{"formula": "Cs2NaYCl6", "sg": "Fm-3m", "xc": "DFT (PBEsol)", "unit cell volume (Z = 4) [Å³]": 1208}